First-principles data

DFT (r2SCAN) run on ScZrSn2 (space group P2/c, no. 13) finished: energy above hull = 55 meV/atom, cohesive energy = 4.65 eV/atom, states at Fermi level = 0.30 per eV per atom, unenhanced Sommerfeld coefficient = 2.84 mJ/(mol K²), density = 6.63 g/cm³, formation energy with spin-orbit coupling = -0.593 eV/atom
DFT (r2SCAN) run on FeRuIrGa (space group F-43m) finished: energy above hull = 0.0 meV/atom, cohesive energy = 5.58 eV/atom, states at Fermi level = 0.36 per eV per atom, unenhanced Sommerfeld coefficient = 3.44 mJ/(mol K²), density = 12.95 g/cm³, formation energy with spin-orbit coupling = -0.336 eV/atom
DFT (r2SCAN) run on Ti4Mo2C3S3 (space group C2/c) finished: energy above hull = 31 meV/atom, cohesive energy = 6.21 eV/atom, states at Fermi level = 0.32 per eV per atom, unenhanced Sommerfeld coefficient = 9.0 mJ/(mol K²), density = 5.66 g/cm³
DFT (r2SCAN) run on Hf2MoAl (space group P4/mmm, no. 123) finished: energy above hull = 0.0 meV/atom, cohesive energy = 5.81 eV/atom, states at Fermi level = 0.51 per eV per atom, unenhanced Sommerfeld coefficient = 4.84 mJ/(mol K²), density = 10.72 g/cm³, formation energy with spin-orbit coupling = -0.328 eV/atom
DFT (r2SCAN) run on Li3Pd (space group Fm-3m, no. 225) finished: energy above hull = 6 meV/atom, cohesive energy = 2.47 eV/atom, states at Fermi level = 0.25 per eV per atom, unenhanced Sommerfeld coefficient = 2.36 mJ/(mol K²), density = 3.65 g/cm³
DFT (r2SCAN) run on MgPtAuZn (space group F-43m) finished: energy above hull = 56 meV/atom, cohesive energy = 3.64 eV/atom, states at Fermi level = 0.29 per eV per atom, unenhanced Sommerfeld coefficient = 2.76 mJ/(mol K²), density = 12.87 g/cm³, formation energy with spin-orbit coupling = -0.546 eV/atom
DFT (r2SCAN) run on CaPd9Sn2 (space group P4/mmm) finished: energy above hull = 21 meV/atom, cohesive energy = 4.29 eV/atom, states at Fermi level = 0.46 per eV per atom, unenhanced Sommerfeld coefficient = 13.1 mJ/(mol K²), density = 10.43 g/cm³, formation energy with spin-orbit coupling = -0.497 eV/atom
DFT (r2SCAN) run on Ta4Nb2W5 (space group P-1, no. 2) finished: energy above hull = 46 meV/atom, cohesive energy = 7.73 eV/atom, states at Fermi level = 0.82 per eV per atom, unenhanced Sommerfeld coefficient = 21.2 mJ/(mol K²), density = 16.34 g/cm³, formation energy with spin-orbit coupling = -0.042 eV/atom